Calculated properties

Within HSEsol, BeHg6Te7 (R3) is found to have a theoretical band gap of 0.41 eV.
Within HSE, Ba(NH3)2Se2 (P-1, no. 2) is found to have a theoretical band gap of 2.42 eV.